Calculations on orthorhombic Ca7Mg24InO32 (space group Fmmm) with r2SCAN0 yield a unit cell volume (256 atoms) of 2644 Å³.

With SevenNet-l3i5 (machine-learned potential), we obtain for Ga2AlInO6 (space group Cm) a unit cell volume (20 atoms) of 232.1 Å³.

Calculations on Ba6Zn2HgIn3 (space group Immm) with MACE-MPA-0 (machine-learned potential) yield a unit cell volume (24 atoms) of 895.2 Å³ and a volume per atom of 37.30 Å³.

With MACE-MPA-0 (machine-learned potential), we obtain for KHSeO3 (space group P-1) a unit cell volume of 192.4 Å³ and a number of atoms in the cell of 12.